With HSEsol+SOC, we obtain for ZnCd3STe3 [Cm] a unit-cell volume of 476.4 Å³ and a number of formula units Z of 2.
Calculations on LiPd2FeO4 [C2/m] with GGA-PBE yield a unit-cell volume (Z = 2) of 170.4 Å³.
With GGA-PBE, we obtain for rhombohedral K2Sn2O3 a unit-cell volume (hexagonal axes) of 471.6 Å³ and a number of atoms in the cell of 21.
Calculations on ordered CsK0.5Rb0.5Se0.75S0.25 [Fmm2] with HISS yield a unit-cell volume of 2127 Å³, a number of atoms in the cell of 48 and a volume per atom of 44.30 Å³.
With r²SCAN, we obtain for TaPt12Al3 [P4/mmm] a unit-cell volume of 239.5 Å³ and a number of atoms in the cell of 16.
With GGA-PBEsol, we obtain for MnCoPtNi [Pmm2] a unit-cell volume of 49.04 Å³ and a number of atoms in the cell of 4.
Calculations on FeNiGe [P-62m] with GGA-PBEsol yield a unit-cell volume (9 atoms) of 108.5 Å³.
With r²SCAN, we obtain for LaCr4Al8 [I4/mmm] a unit-cell volume of 438.1 Å³ and a number of formula units Z of 2.
With PET-OMat-S (machine-learned potential), we obtain for NiBiSe [P2_13] a unit-cell volume of 244.0 Å³ and a number of atoms in the cell of 12.
Calculations on Ba4Sc4AsP3 [I4mm] with GGA-PBEsol yield a unit-cell volume of 738.7 Å³ and a number of formula units Z of 2.
Calculations on MnIr5 [Cmmm] with GGA-PBEsol yield a unit-cell volume (Z = 2) of 163.5 Å³ and a volume per atom of 13.63 Å³.
Calculations on Sn3C2Ge [P63mc] with PET-OMat-S (machine-learned potential) yield a unit-cell volume of 243.8 Å³ and a number of formula units Z of 2.
With HSE, we obtain for Li2LaS3 [P-3m1] a unit-cell volume of 124.0 Å³, a number of atoms in the cell of 6 and a volume per atom of 20.67 Å³.
With GGA-PBEsol, we obtain for AgBSe2 [I-42d] a unit-cell volume (Z = 4) of 297.5 Å³ and a volume per atom of 18.59 Å³.
With r²SCAN, we obtain for AgTeSe2 [I4mm] a unit-cell volume (8 atoms) of 194.2 Å³ and a volume per atom of 24.28 Å³.
With GGA-PBEsol, we obtain for LaBiO2Te [I4mm] a unit-cell volume (10 atoms) of 206.3 Å³ and a volume per atom of 20.63 Å³.
Calculations on ZrPtCuIn [P4_2/mmc] with MACE-MPA-0 (machine-learned potential) yield a unit-cell volume of 142.1 Å³ and a number of atoms in the cell of 8.
With PET-OMat-S (machine-learned potential), we obtain for Be2Si2P3Bi [C2] a unit-cell volume (16 atoms) of 305.3 Å³.
Calculations on LiPr4Sn8 [Pmm2] with r²SCAN yield a unit-cell volume (Z = 1) of 358.3 Å³ and a volume per atom of 27.56 Å³.
Calculations on Ti4SnGeAs2Te4 [I-42m] with BEEF-vdW yield a unit-cell volume of 503.1 Å³ and a number of formula units Z of 2.
With r²SCAN, we obtain for Ni31Ge6Si6 [P321] a unit-cell volume of 473.0 Å³ and a number of atoms in the cell of 43.
With r²SCAN, we obtain for La2AlO3N [P4/nmm] a unit-cell volume of 194.0 Å³ and a number of atoms in the cell of 14.
Calculations on Y2ScB5 [Cmcm] with GGA-PBE yield a unit-cell volume of 398.1 Å³, a number of formula units Z of 4 and a volume per atom of 12.44 Å³.
With GGA-PBEsol, we obtain for CuPt-ordered InGaSb2 [R3m] a unit-cell volume (hexagonal axes) of 379.2 Å³ and a number of formula units Z of 3.